Simulation summary

| crystal | space group | system | functional | remark | result |
|---|---|---|---|---|---|
| monoclinic Pd2Ni2TiZrHfAs4 | Pm | - | r²SCAN | - | formation energy -0.8 eV/atom |
| Nb5V3S20 | Cm | - | r2SCAN+rVV10 | - | elastic constant (C11) 56.7 GPa; elastic constant (C12) 20.7 GPa; elastic constant (C13) 15.1 GPa; elastic constant (C22) 159 GPa; elastic constant (C23) 12.5 GPa; elastic constant (C33) 91.3 GPa |
| trigonal Cd3Hg3SSe5 | P3m1 | - | PET-MAD-S 1.6 (machine-learned potential) | - | shear modulus (Hill average) 15.43 GPa; Young's modulus (Hill average) 41.85 GPa; elastic constant C11 70.47 GPa; elastic constant C12 39.43 GPa; elastic constant C13 34.61 GPa; elastic constant C33 78.83 GPa |
| tetragonal SnHg2Se4 | I-4 | evaluated at temperature T = 300 K | r2SCAN+rVV10 | - | lattice thermal conductivity 0.98 W/(m K); isotopically pure lattice thermal conductivity 1.0 W/(m K); lattice thermal conductivity in 100 nm grains 0.64 W/(m K); lattice thermal diffusivity 0.69 mm²/s; isochoric heat capacity 1.42 MJ/(m³ K); heat capacity weighted anharmonic linewidth percent of frequency 4.3 |
| Ba2Ir2As2N | P-1 | - | r²SCAN | - | mean interband ε2 from 800 to 2500 nm 21 |
| LiBa2UO4N | Cmme | - | r²SCAN | - | density 6.73 g/cm³; energy above competing phases 64 meV/atom; cohesive energy 5.72 eV/atom |
| tetragonal Ru2CoHf3 | P4/mmm | - | r²SCAN | - | elastic constant (C11) 355 GPa; elastic constant (C12) 105 GPa; elastic constant (C13) 110 GPa; elastic constant (C33) 315 GPa; elastic constant (C44) 84.4 GPa; elastic constant (C66) 83.6 GPa |
| tetragonal AlNi4Y2Ge3 | P-4m2 | uniaxial [100] strain of +1.5% | SevenNet-0 (machine-learned potential) | - | volume 16 Å³/atom |
| tetragonal Ir4Ru4Co | I4/mmm | - | r²SCAN | - | mean interband ε2 from 800 to 2500 nm 96 |
| 3C-SiC | - | hafnium interstitial migration, +4 charge state | r²SCAN | - | migration barrier (in all three dimensions) 2.61 eV |
| rhombohedral Cu2Mg7Ca3 | R-3m | - | r²SCAN | - | nearest neighbours (Mg–Cu) 2.66 Å; nearest neighbours (Mg–Mg) 3.05 Å; nearest neighbours (Ca–Cu) 3.53 Å; nearest neighbours (Ca–Mg) 3.59 Å |
| monoclinic HgCdZnSe2Te | Cm | - | LDA | - | volume 28 Å³/atom |
| cubic V2TiO4 | Fd-3m | - | r2SCAN+U | - | highest phonon frequency 741 cm-1; highest longitudinal phonon frequency at gamma 730 cm-1; mean phonon frequency 370 cm-1; Debye temperature of the mean phonon frequency 711 K; widest phonon gap 159 cm-1; zero point energy 68.9 meV/atom |
| tetragonal ordered Mg0.5Hg0.5Se | I-42d | - | r2SCAN with independent particles and HSE06's gap, where absorption reaches 1 per μm | - | photon energy at which absorption reaches 1 per μm 1.70 eV |
| thortveitite-type Mg2As2O7 | - | - | r²SCAN | has imaginary modes | most imaginary phonon frequency -83 cm-1; highest phonon frequency 1079 cm-1; highest longitudinal phonon frequency at gamma 1078 cm-1 |
| hexagonal Zn3Pd2Sc | P6/mmm | - | r²SCAN | - | absorption of a small sphere in water (400 to 700 nm) 21 μm²/μm³; absorption of a small sphere in water (700 to 1350 nm) 5.0 μm²/μm³ |
| orthorhombic CdAsP | I212121 | - | HSEsol | - | net magnetic moment 0.0 μB/atom |
| Sr2GaGeN | P21/m | B on Ge's site, in the growth that favours it most | r2SCAN with HSE06 band edges | further charges may be stable | formation energy with Fermi level in mid gap 3.74 eV |
| tetragonal FeMgLa2C | P4/mmm | - | r²SCAN | - | formation energy -0.1 eV/atom |
| orthorhombic AuSn4(010)/half-Heusler ThNiSn(100) contact | - | - | r2SCAN+rVV10 with HSE06 band edges | this method failed a lab check: a barrier's change between two metals on one substrate | electron barrier -0.177 eV; hole barrier 0.409 eV |
| cubic Ni7CaO12 | Im-3 | - | r2SCAN+U | - | nearest neighbours (Ni–O) 1.86 Å; nearest neighbours (Ca–O) 2.57 Å |
| hexagonal Ga3Pt2RuSc3 | P-62m | - | r²SCAN | - | resistivity times mean free path along worst axis 26.9 ×10⁻¹⁶ Ω m² |
| monoclinic Fe2TlNaCl8 | C2/m | - | r2SCAN+U+rVV10 | - | distance to the next valence band of its spin 0.00 eV |
| monoclinic NbMnLa2O6 | P21/c | - | r²SCAN | - | formation energy -3.1 eV/atom |
| cubic TiPtSn(100) with a tetragonal CdSiAs2(101) overlayer | - | - | r2SCAN+rVV10 | - | work of separation 1.57 J/m²; shortest distance across 2.37 Å; interface dipole 0.22 eV |
| Hf2Ni4GaAl | P-3m1 | - | r²SCAN | - | mean Bader basin volume (Hf) 13.4 Å³; mean Bader basin volume (Ni) 16.2 Å³; mean Bader basin volume (Ga) 14.2 Å³; mean Bader basin volume (Al) 7.4 Å³ |
| rhombohedral Rh4P4Se3S | R3 | - | GGA-PBEsol | - | hole mass (harmonic mean over directions) 0.372 m_e |
| tetragonal CoFe8 | I4/mmm | (301)-oriented surface | r²SCAN | - | work function 4.9 eV |
| orthorhombic AlAg4Mg | Amm2 | - | r²SCAN | - | plasma frequency 7.77 eV; rms Fermi velocity 11.9 ×10⁵ m/s; resistivity times mean free path 10.1 ×10⁻¹⁶ Ω m²; lowest plasma frequency 7.42 eV; highest plasma frequency 8.38 eV; resistivity times mean free path along best axis 9.17 ×10⁻¹⁶ Ω m² |
| monoclinic AlGaIn2P3Sb | Cm | - | LDA | without LO-TO splitting | highest zone-center phonon frequency 390 cm-1 |
| monoclinic TaFeAcSrO6 | P21 | - | r2SCAN+U | - | energy above competing phases -13 meV/atom |
| trigonal V2CsBr6 | P-31m | - | r2SCAN+rVV10 | - | volume 35 Å³/atom |